Calculated properties

SrAgAuGa2 in Imm2 by r2SCAN meta-GGA → unscreened intraband plasma energy 5.13 eV, smallest eigenvalue of the unscreened plasma frequency tensor 4.84 eV, energy of the lowest plasmon mode 11.62 eV, Q_LSP (−ε′/ε″) at 633 nm 0.38, solar absorptance at zero transmittance 36 %, visible light transmission (VLT) through a 10 nm film 21 %
LaAu2AlSi in P4/nmm by r2SCAN meta-GGA → unscreened intraband plasma energy 5.02 eV, smallest eigenvalue of the unscreened plasma frequency tensor 4.77 eV, energy of the lowest plasmon mode 13.13 eV, solar absorptance at zero transmittance 44 %, visible light transmission (VLT) through a 10 nm film 28 %, hyperbolic bandwidth 0.00 eV
CaMg4Ga2 in Cmmm by r2SCAN meta-GGA → unscreened intraband plasma energy 5.75 eV, smallest eigenvalue of the unscreened plasma frequency tensor 5.27 eV, energy of the lowest plasmon mode 11.92 eV, Q_LSP (−ε′/ε″) at 633 nm 0.54, solar absorptance at zero transmittance 31 %, visible light transmission (VLT) through a 10 nm film 21 %
LaPtCu in P63/mmc by r2SCAN meta-GGA → unscreened intraband plasma energy 4.13 eV, smallest eigenvalue of the unscreened plasma frequency tensor 3.87 eV, solar absorptance at zero transmittance 45 %, visible light transmission (VLT) through a 10 nm film 26 %, hyperbolic bandwidth 0.00 eV
SrCoPdAl5 in Imm2 by r2SCAN meta-GGA → unscreened intraband plasma energy 4.41 eV, smallest eigenvalue of the unscreened plasma frequency tensor 3.62 eV, energy of the lowest plasmon mode 14.50 eV, solar absorptance at zero transmittance 40 %, visible light transmission (VLT) through a 10 nm film 28 %, hyperbolic bandwidth 0.00 eV
MgAu2 in Cmcm by r2SCAN meta-GGA → unscreened intraband plasma energy 7.08 eV, smallest eigenvalue of the unscreened plasma frequency tensor 6.56 eV, Q_LSP (−ε′/ε″) at 633 nm 1.5, solar absorptance at zero transmittance 23 %, visible light transmission (VLT) through a 10 nm film 32 %, hyperbolic bandwidth 0.00 eV
CaPd4Sn12 in Im-3 by r2SCAN meta-GGA → unscreened intraband plasma energy 3.27 eV, energy of the lowest plasmon mode 13.07 eV, Q_LSP (−ε′/ε″) at 633 nm 0.30, solar absorptance at zero transmittance 30 %, visible light transmission (VLT) through a 10 nm film 16 %, mean imaginary part of the interband dielectric function from 800 to 2500 nm 66
Pt5InBi in P4/mmm by r2SCAN meta-GGA → unscreened intraband plasma energy 3.31 eV, smallest eigenvalue of the unscreened plasma frequency tensor 3.17 eV, energy of the lowest plasmon mode 21.35 eV, Q_LSP (−ε′/ε″) at 633 nm 0.30, solar absorptance at zero transmittance 34 %, visible light transmission (VLT) through a 10 nm film 16 %
Hf4IrPt3 in Pmm2 by r2SCAN meta-GGA → unscreened intraband plasma energy 3.77 eV, smallest eigenvalue of the unscreened plasma frequency tensor 3.33 eV, energy of the lowest plasmon mode 14.11 eV, Q_LSP (−ε′/ε″) at 633 nm 0.01, solar absorptance at zero transmittance 43 %, visible light transmission (VLT) through a 10 nm film 29 %
LaCuAs2 in Fmm2 by r2SCAN meta-GGA → unscreened intraband plasma energy 3.48 eV, smallest eigenvalue of the unscreened plasma frequency tensor 0.79 eV, energy of the lowest plasmon mode 14.99 eV, solar absorptance at zero transmittance 53 %, visible light transmission (VLT) through a 10 nm film 26 %, hyperbolic bandwidth 0.53 eV
CaPd4CuSn2 in R-3m by r2SCAN meta-GGA → unscreened intraband plasma energy 5.94 eV, smallest eigenvalue of the unscreened plasma frequency tensor 4.73 eV, energy of the lowest plasmon mode 12.27 eV, Q_LSP (−ε′/ε″) at 633 nm 0.42, solar absorptance at zero transmittance 35 %, visible light transmission (VLT) through a 10 nm film 40 %
ScNbCoRu in P4mm by r2SCAN meta-GGA → unscreened intraband plasma energy 3.86 eV, smallest eigenvalue of the unscreened plasma frequency tensor 3.24 eV, energy of the lowest plasmon mode 13.32 eV, solar absorptance at zero transmittance 46 %, visible light transmission (VLT) through a 10 nm film 16 %, hyperbolic bandwidth 0.00 eV
Na15Pb4 in I-43d by r2SCAN meta-GGA → unscreened intraband plasma energy 1.03 eV, energy of the lowest plasmon mode 7.73 eV, Q_LSP (−ε′/ε″) at 633 nm 0.22, solar absorptance at zero transmittance 48 %, visible light transmission (VLT) through a 10 nm film 34 %, mean imaginary part of the interband dielectric function from 800 to 2500 nm 20
Mg8RuAg2 in C2/m by r2SCAN meta-GGA → unscreened intraband plasma energy 4.60 eV, smallest eigenvalue of the unscreened plasma frequency tensor 3.25 eV, energy of the lowest plasmon mode 11.24 eV, Q_LSP (−ε′/ε″) at 633 nm 0.62, solar absorptance at zero transmittance 29 %, visible light transmission (VLT) through a 10 nm film 22 %
Ag2Ga2Sn in P4/mbm by r2SCAN meta-GGA → unscreened intraband plasma energy 7.27 eV, smallest eigenvalue of the unscreened plasma frequency tensor 6.34 eV, energy of the lowest plasmon mode 11.84 eV, Q_LSP (−ε′/ε″) at 633 nm 2.1, solar absorptance at zero transmittance 14 %, visible light transmission (VLT) through a 10 nm film 17 %
AuIn3Sn in C2/m by r2SCAN meta-GGA → unscreened intraband plasma energy 5.53 eV, smallest eigenvalue of the unscreened plasma frequency tensor 5.19 eV, energy of the lowest plasmon mode 11.57 eV, Q_LSP (−ε′/ε″) at 633 nm 1.1, solar absorptance at zero transmittance 21 %, visible light transmission (VLT) through a 10 nm film 14 %
SrCa2Cu in Cmcm by r2SCAN meta-GGA → unscreened intraband plasma energy 3.46 eV, smallest eigenvalue of the unscreened plasma frequency tensor 2.93 eV, energy of the lowest plasmon mode 5.51 eV, Q_LSP (−ε′/ε″) at 633 nm 1.6, solar absorptance at zero transmittance 28 %, visible light transmission (VLT) through a 10 nm film 59 %
Mg2Sn2Bi in P21/m by r2SCAN+rVV10 → unscreened intraband plasma energy 7.18 eV, smallest eigenvalue of the unscreened plasma frequency tensor 5.52 eV, energy of the lowest plasmon mode 13.06 eV, Q_LSP (−ε′/ε″) at 633 nm 2.6, solar absorptance at zero transmittance 17 %, visible light transmission (VLT) through a 10 nm film 35 %
Nb14WSb in Cmmm by r2SCAN meta-GGA → unscreened intraband plasma energy 4.79 eV, smallest eigenvalue of the unscreened plasma frequency tensor 3.66 eV, energy of the lowest plasmon mode 21.35 eV, Q_LSP (−ε′/ε″) at 633 nm 0.26, solar absorptance at zero transmittance 33 %, visible light transmission (VLT) through a 10 nm film 20 %
Y2Rh4ZnGa3 in P-4m2 by r2SCAN meta-GGA → unscreened intraband plasma energy 3.83 eV, smallest eigenvalue of the unscreened plasma frequency tensor 3.12 eV, energy of the lowest plasmon mode 13.80 eV, Q_LSP (−ε′/ε″) at 633 nm 0.21, solar absorptance at zero transmittance 38 %, visible light transmission (VLT) through a 10 nm film 24 %
Ca2TiPt3Ge4 in P-4m2 by r2SCAN meta-GGA → unscreened intraband plasma energy 3.60 eV, smallest eigenvalue of the unscreened plasma frequency tensor 1.88 eV, energy of the lowest plasmon mode 15.36 eV, Q_LSP (−ε′/ε″) at 633 nm 0.08, solar absorptance at zero transmittance 43 %, visible light transmission (VLT) through a 10 nm film 26 %
ZrPdZnAl in F-43m by r2SCAN meta-GGA → unscreened intraband plasma energy 5.12 eV, energy of the lowest plasmon mode 14.89 eV, interband transition threshold 0.60 eV, Q_LSP (−ε′/ε″) at 633 nm 0.07, solar absorptance at zero transmittance 48 %, visible light transmission (VLT) through a 10 nm film 33 %
CrAgAl2 in P4/mmm by r2SCAN meta-GGA → unscreened intraband plasma energy 4.05 eV, energy of the lowest plasmon mode 16.26 eV, solar absorptance at zero transmittance 44 %, visible light transmission (VLT) through a 10 nm film 22 %, hyperbolic bandwidth 0.00 eV, mean imaginary part of the interband dielectric function from 800 to 2500 nm 38
Mg4NiGa in I4/mcm by r2SCAN meta-GGA → unscreened intraband plasma energy 5.58 eV, smallest eigenvalue of the unscreened plasma frequency tensor 5.19 eV, energy of the lowest plasmon mode 12.44 eV, Q_LSP (−ε′/ε″) at 633 nm 0.82, solar absorptance at zero transmittance 27 %, visible light transmission (VLT) through a 10 nm film 23 %
Ir5Pt in P4/mmm by r2SCAN meta-GGA → unscreened intraband plasma energy 8.54 eV, smallest eigenvalue of the unscreened plasma frequency tensor 7.76 eV, Q_LSP (−ε′/ε″) at 633 nm 0.74, solar absorptance at zero transmittance 20 %, visible light transmission (VLT) through a 10 nm film 10 %, hyperbolic bandwidth 0.00 eV
Sc3Al in Pm-3m by r2SCAN meta-GGA → unscreened intraband plasma energy 2.93 eV, energy of the lowest plasmon mode 13.39 eV, Q_LSP (−ε′/ε″) at 633 nm 0.43, solar absorptance at zero transmittance 42 %, visible light transmission (VLT) through a 10 nm film 34 %, mean imaginary part of the interband dielectric function from 800 to 2500 nm 36
BaPd3Pt2 in P6/mmm by r2SCAN meta-GGA → unscreened intraband plasma energy 4.26 eV, smallest eigenvalue of the unscreened plasma frequency tensor 3.32 eV, energy of the lowest plasmon mode 7.18 eV, Q_LSP (−ε′/ε″) at 633 nm 0.42, solar absorptance at zero transmittance 38 %, visible light transmission (VLT) through a 10 nm film 25 %
CaPdCuAs2 in I-4m2 by r2SCAN meta-GGA → unscreened intraband plasma energy 4.38 eV, smallest eigenvalue of the unscreened plasma frequency tensor 4.29 eV, energy of the lowest plasmon mode 15.18 eV, Q_LSP (−ε′/ε″) at 633 nm 0.31, solar absorptance at zero transmittance 50 %
Sr2Zn4SnSi3 in P-4m2 by r2SCAN meta-GGA → unscreened intraband plasma energy 4.42 eV, smallest eigenvalue of the unscreened plasma frequency tensor 1.21 eV, energy of the lowest plasmon mode 13.39 eV, solar absorptance at zero transmittance 44 %, visible light transmission (VLT) through a 10 nm film 20 %, hyperbolic bandwidth 0.65 eV
ScTi3Ru4 in Pmmm by r2SCAN meta-GGA → unscreened intraband plasma energy 4.98 eV, smallest eigenvalue of the unscreened plasma frequency tensor 4.50 eV, energy of the lowest plasmon mode 10.94 eV, solar absorptance at zero transmittance 44 %, visible light transmission (VLT) through a 10 nm film 11 %, hyperbolic bandwidth 0.00 eV
BiMg2O4 in C2/m by r2SCAN meta-GGA → unscreened intraband plasma energy 1.75 eV, smallest eigenvalue of the unscreened plasma frequency tensor 0.42 eV, energy of the lowest plasmon mode 1.36 eV, interband transition threshold 2.30 eV, photon-energy span of the clear window above the plasmon 0.94 eV, solar absorptance at zero transmittance 81 %
Ta3Nb4 in I4/mmm by r2SCAN meta-GGA → unscreened intraband plasma energy 8.41 eV, smallest eigenvalue of the unscreened plasma frequency tensor 8.14 eV, energy of the lowest plasmon mode 13.67 eV, Q_LSP (−ε′/ε″) at 633 nm 0.20, solar absorptance at zero transmittance 31 %, visible light transmission (VLT) through a 10 nm film 31 %